DFT results

CoTe₂I in P1̄ was studied in r2SCAN+rVV10, where its interband ε_2 at 3 eV equals 9.9 and its interband ε_2 at 5 eV equals 4.7.
SrCrN₂ in P2₁/c was studied in r2SCAN shifted to the HSE06 gap, where its refractive index for 589 nm light polarised parallel to the c-axis equals 1.24, its index of refraction for 589 nm light polarized perpendicular to the bc-plane equals 2.76 and its refractive index n along [010] at λ = 589 nm equals 3.71.
LiMn₂Cr₃O₈ in R3m was studied in r2SCAN+U, where its energy above hull (E_hull) equals 7 meV atom⁻¹ and its mass density equals 4.58 g/cm3.
A gallium-site vacancy (VGa) in a-Ga₂O₃ (mean over sites) was studied in r²SCAN (remark: the same calculation in HSE06 failed its lab check; a learned potential made the glass), where its (-1/-2) CTL above the VBM equals 1.32 eV, its (-2/-3) CTL above the VBM equals 1.19 eV and its (-1/-3) CTL above the VBM equals 1.26 eV.
ordered PbS₀.₂Te₀.₈ in R3̄m (+0.75% biaxial strain in the (11-20) plane) was studied in GGA-PBEsol, where its average electron effective mass equals 0.13 mₑ.
Within r²SCAN, barium zinc tungstate (Ba₂ZnWO₆) in Fm3̄m is found to have an average QTAIM charge of Ba of 1.61 e, an average QTAIM charge of Zn of 1.40 e, an average QTAIM charge of W of 3.08 e and an average QTAIM charge of O of -1.28 e.
Within r2SCAN+rVV10, orthorhombic Fe₃Al₂Si₄(010) on a tetragonal CdZnTe₂(112) [zincblende (110)] substrate is found to have a smallest cross-interface atomic separation of 2.37 Å and a dipole potential step across the interface of -0.12 eV.
strontium orthotellurate (Sr₃TeO₆) in P2₁/c (at 300 K) was studied in r²SCAN, where its cutoff frequency for 50% of the phonon heat transport equals 53 cm⁻¹ and its cutoff frequency for 90% of the phonon heat transport equals 155 cm⁻¹.
Pd₈Al₂Se in C2/m was studied in r²SCAN, where its bulk resistivity times mean free path along the axis where the product is largest equals 23.2 ×10⁻¹⁶ Ω m².
CoSb₂O₄ in P4₂/m was studied in r2SCAN+U, where its dν/dP of the highest-wavenumber mode equals 6.2 cm-1/GPa, its −d ln ω_max/d ln V equals 0.49, its lowest mode gamma of vibrations at 50 cm-1 or higher equals -3.2 and its bulk modulus B equals 58 GPa.
Within r2SCAN+rVV10, Nb₂F₁₃ in P1̄ is found to have an energy separation to the next valence band of the same spin of 0.03 eV and an energy separation between the spin-up and spin-down valence-band maxima of 0.00 eV.
Within r2SCAN+U, Ag5CuF8 in Cm is found to have an average QTAIM charge of Ag of 0.86 e, an average QTAIM charge of Cu of 1.41 e and an average QTAIM charge of F of -0.71 e.